DFT results

HSE predicts that Cs$_{4}$CrS$_{4}$ [P4$_{2}$/nmc, no. 137] has a computed band-gap energy of 2.47 eV.